cubic Ca4MgAu (space group F-43m) by r²SCAN => net magnetisation per formula unit 0.00 Bohr magnetons